Calculated properties

DFT (PBEsol) predicts that Ni2FeAlC in P4/mmm (remark: another spin order may be lower) has a total magnetic moment of 0.76 μB/formula unit.